DFT results

TiRu2Ni [P4/mmm] was studied in DFT-PBEsol, where its unit cell volume (4 atoms) equals 51.68 Å³.

Within GFN1-xTB (tight binding), PbSi7 [Pm] is found to have a unit cell volume (8 atoms) of 192.6 Å³.

Ag4Pt2InAl [P-6m2] was studied in DFT-PBEsol, where its conventional cell volume equals 142.1 Å³, its number of formula units Z equals 1 and its volume per atom equals 17.77 Å³.

Within DFT-PBE, eta-Sn₄Au [Ccce, #68] is found to have a volume of the conventional unit cell of 524.2 Å³ and a number of formula units Z of 4.